Calculated properties

## Cs2Mo9Te10 in R-3
r2SCAN results
B$_0$: 27 GPa

## yttrium zirconium telluride YZrTe$_2$ in P$\bar{3}$m1, No. 164
r²SCAN+rVV10 results
B$_0$: 81 GPa